{"formula": "Ca5Au4", "sg": "P21/c", "xc": "r2SCAN", "elastic modulus c44 [GPa]": 20.7, "elastic modulus c55 [GPa]": 18.5, "elastic modulus c66 [GPa]": 20.9, "elastic modulus c15 [GPa]": -3.4, "elastic modulus c25 [GPa]": -2.6, "elastic modulus c35 [GPa]": -6.2}
{"formula": "Ho3CuGeS7", "sg": "P63", "xc": "r2SCAN", "energy separation ΔE to the next valence band [eV]": 0.00}
{"formula": "Mg₂Ir₂Ge", "sg": "#127", "xc": "r2SCAN", "450 nm reflectance [%]": 45, "550 nm reflectance [%]": 56, "633 nm reflectance [%]": 52, "650 nm reflectance [%]": 50}
{"formula": "Zr₂Mn₂C₃", "sg": "#12", "xc": "r2SCAN", "Zr 4d partial density of states at the Fermi level per eV per Zr atom": 0.091, "Mn 3d partial density of states at the Fermi level per eV per Mn atom": 0.16, "C 2p partial density of states at the Fermi level per eV per C atom": 0.042}
{"formula": "AcMn₃Ga₄O₁₂", "sg": "#204", "xc": "HSE06", "calculated band gap [eV]": 4.32}
{"formula": "CePtSn", "sg": "#62", "xc": "r2SCAN", "unscreened plasma energy of the conduction electrons [eV]": 2.10, "minimum unscreened plasma energy over polarizations [eV]": 1.86, "solar absorptance of an opaque sample [%]": 50, "visible light transmittance of a 10 nm film [%]": 28, "mean imaginary part of the interband dielectric function from 800 to 2500 nm": 26}
{"formula": "Li₄CoPoO₆", "sg": "#5", "xc": "r2SCAN+U", "energy above the hull (EAH) [meV atom⁻¹]": 41, "crystal density [g/cm^3]": 5.54, "heat of formation with spin-orbit effects included [eV per atom]": -1.619}
{"formula": "Pd₁₃Zn₂", "sg": "#2", "xc": "r2SCAN", "n(Pd 4d) per atom summed over filled states": 9.3, "centroid of the occupied Pd 4d PDOS (EF = 0) [eV]": -2.52, "n(Zn 3d) per atom summed over filled states": 10, "centroid of the occupied Zn 3d PDOS (EF = 0) [eV]": -6.93}